Calculated properties

DFT-r2SCAN run on SrAl2B2S7 (R32) finished: cell volume V (hexagonal axes, Z = 3) = 963.1 Å³
DFT-HSE06 run on Ti2NbAu (Fm-3m) finished: cell volume V = 262.5 Å³, number of formula units Z = 4
DFT-PBEsol run on Al5GaNP3As2 (Pm) finished: volume of the unit cell (12 atoms) = 230.4 Å³
r²SCAN+rVV10 run on spinel Lu2MgSe4 finished: unit cell volume = 1484 Å³, number of formula units Z = 8, volume per atom = 26.50 Å³
DFT-r2SCAN run on GeRu3Te2 (P63/mmc) finished: unit cell volume = 253.6 Å³, number of atoms in the cell = 12, volume per atom = 21.13 Å³
DFT-r2SCAN run on AlGa3Sb4 (P-43m) finished: unit-cell volume = 231.9 Å³, number of formula units Z = 1
DFT-PBEsol run on Cs2BaZn2Te4 (C2/m) finished: unit-cell volume = 681.6 Å³, number of atoms in the cell = 18
r²SCAN+U run on Cu3Fe4ScO12 (Im-3) finished: unit-cell volume (Z = 2) = 392.8 Å³, volume per atom = 9.820 Å³